DFT results

| crystal | symmetry | system | functional | remark | result |
|---|---|---|---|---|---|
| inverse spinel magnesium gallium oxide | Imma | F-for-O substitution, 8h site at (0, 0.01, 0.24), under the most favorable growth conditions for the defect | r²SCAN with HSE06 band edges | - | formation energy with Fermi level at valence band top (charge +1) -2.67 eV; formation energy with Fermi level at valence band top (charge 0) 1.83 eV |
| monoclinic Ba2CaAl2P4 | C2/m | antisite Al on the Ca sublattice, in the growth environment that most promotes this defect | r²SCAN+rVV10 with HSE06 band edges | - | formation energy with Fermi level at valence band top (charge +1) 0.26 eV; formation energy with Fermi level at valence band top (charge 0) 1.25 eV |
| kesterite copper magnesium tin selenide | - | Zn-for-Cu substitution, at (0, 0, 0) on Wyckoff site 2a, growth optimized to form this defect | r²SCAN with HSE06 band edges | - | formation energy with Fermi level at valence band top (charge +1) -0.29 eV; formation energy with Fermi level at valence band top (charge 0) 0.66 eV |
| tetragonal thorium nitride bromide | P4/nmm | S-for-N substitution, in the growth environment that most promotes this defect | r²SCAN+rVV10 with HSE06 band edges | - | formation energy with Fermi level at valence band top (charge +1) -0.89 eV; formation energy with Fermi level at valence band top (charge 0) 2.71 eV |
| orthorhombic CdBeS2 | Pna21 | Li-for-Be substitution, in the growth environment that most promotes this defect | r²SCAN with HSE06 band edges | - | formation energy with Fermi level at valence band top (charge +1) 1.10 eV; formation energy with Fermi level at valence band top (charge 0) 1.22 eV; formation energy with Fermi level at valence band top (charge -1) 1.88 eV |
| trigonal AlGeP | P3m1 | Se-for-P substitution, 1b position, (x, y, z) = (1/3, 2/3, 0.08), growth chemical potentials giving the defect its lowest E_form | r²SCAN with HSE06 band edges | further charges may be stable | formation energy with Fermi level at valence band top (charge +1) -0.08 eV; formation energy with Fermi level at valence band top (charge 0) 1.17 eV |
| monoclinic Na2PdP2O7 | C2/c | antisite Pd on the Na sublattice, in the growth environment that most promotes this defect | r²SCAN with HSE06 band edges | - | formation energy with Fermi level at valence band top (charge +2) 0.55 eV; formation energy with Fermi level at valence band top (charge 0) 1.00 eV; formation energy with Fermi level at valence band top (charge -1) 4.48 eV |
| CuAu-ordered Ga0.5Al0.5N | - | Mg-for-Ga substitution, in the growth environment that most promotes this defect | r²SCAN with HSE06 band edges | further charges may be stable | formation energy with Fermi level at valence band top (charge 0) 2.16 eV; formation energy with Fermi level at valence band top (charge -1) 2.97 eV |